When monoclinic Y$_6$CTe$_5$ (C2/m) is calculated with r2SCAN+rVV10, the maximum ρλ over the transport axes is 25.2 ×10⁻¹⁶ Ω m².
When cubic PtFe$_3$ (Pm-3n) is calculated with r2SCAN, the lattice parameter along the a axis is 4.729 Å.